Calculated properties

As_Si substitutional defect at the Si(001)/C49-TiSi₂(010) interface (sheet concentration of 1.69×10¹⁴ atoms/cm²) was studied in hybrid DFT (HSE06) (remark: an idealized interface; the same calculation in r2SCAN failed its lab check), where its electron barrier height equals 0.63 eV and its p-type Schottky barrier height equals 0.52 eV.

Within r2SCAN+rVV10 with HSE06 band edges, 1L-PtS₂ supported on Ir (110) (remark: this method failed a lab check: a barrier's change between two contacts, against spectra) is found to have an electron barrier height of 1.252 eV and a hole barrier height of 1.398 eV.

Within r2SCAN+rVV10 with HSE06 band edges, ZrTe₂ (0001) on top of AlInN₂ (110) [wurtzite (10-10)] (remark: this method failed a lab check: a barrier's change between two metals on one substrate) is found to have an electron barrier height of 1.28 eV and a hole barrier height of 1.24 eV.

Tl (10-11) on top of LaVO₄ (010) was studied in r2SCAN+rVV10 with HSE06 band edges (remark: this method failed a lab check: a barrier's change between two metals on one substrate), where its electron barrier height equals 0.60 eV and its hole barrier height equals 4.52 eV.

Within r2SCAN+rVV10 with HSE06 band edges, Pm-3m TbMg(110) on Pnnm InS(100) (remark: this method failed a lab check: a barrier's change between two metals on one substrate; 4f levels left out) is found to have an electron barrier height of 0.000869 eV and a hole barrier height of 1.89 eV.

Within r2SCAN with HSE06 band edges, a TiSi/Ga₂AsSb (001) stack (remark: this method failed a lab check: a barrier's change between two contacts on one III–V crystal; this method failed a lab check: a barrier's change between two nitrides or other such compounds on Si or Ge) is found to have an electron barrier height of 0.19 eV and a hole barrier height of 0.22 eV.